Calculated properties

According to vdW-DF3-opt2, tetragonal ZnCuO2 (space group P4/mmm, No. 123) has a volume of the unit cell of 38.38 Å³ and a number of formula units Z of 1.
According to TPSS, hexagonal Hf2ZrMo3N6 (space group P-62m, No. 189) has a volume of the unit cell (12 atoms) of 132.6 Å³.
According to PBE, monoclinic Y3Sc2InN6 (space group P2/m, No. 10) has a volume of the unit cell (12 atoms) of 161.7 Å³.
According to PBEsol, M-YTaO4 has a volume of the unit cell (Z = 4) of 290.2 Å³.